Calculated properties

tetragonal Fe₅Pt₄Ni [P4/mmm] was studied in EAM (force field), where its unit-cell volume equals 124.6 Å³ and its number of atoms in the cell equals 10.
Within DFT-PBEsol, tetragonal Hf₃ZrO₈ [P4̄m2] is found to have a unit-cell volume of 131.3 Å³ and a number of formula units Z of 1.
tetragonal LuPd₂Ag [P4/mmm] was studied in HISS, where its unit-cell volume equals 69.92 Å³ and its number of atoms in the cell equals 4.
Within PBE+D3(BJ), monoclinic GaB₃N₃Sb [Cm] is found to have a unit-cell volume (Z = 2) of 197.4 Å³.
cubic ZrRhSb [F4̄3m] was studied in MS0, where its unit-cell volume (12 atoms) equals 246.4 Å³ and its volume per atom equals 20.54 Å³.
tetragonal MoMnAl [I4mm] was studied in optB88-vdW, where its unit-cell volume equals 81.30 Å³ and its number of atoms in the cell equals 6.
trigonal Cd₂Hg₂SSe₃ [P3m1] was studied in DFT-PBEsol, where its unit-cell volume equals 220.9 Å³ and its number of atoms in the cell equals 8.
rhombohedral LaY₃Zr₄O₁₄ [R3̄m] was studied in SevenNet-0 (machine-learned potential), where its unit-cell volume (hexagonal axes) equals 913.2 Å³ and its number of atoms in the cell equals 66.
Within PBE+D3(BJ), rhombohedral Mg₄CdSe₅ [R3m] is found to have a unit-cell volume (hexagonal axes) of 811.4 Å³ and a number of formula units Z of 3.
rock-salt SnS [Fm-3m] was studied in DFT (LDA), where its unit-cell volume (8 atoms) equals 182.8 Å³.
Within DFT (r2SCAN), monoclinic Hf₃ZrTa₄Nb₄ [Cm] is found to have a unit-cell volume of 463.8 Å³ and a number of atoms in the cell of 24.
Within PET-OMat-S (machine-learned potential), L12 TiPd₃ is found to have a unit-cell volume of 60.36 Å³ and a number of atoms in the cell of 4.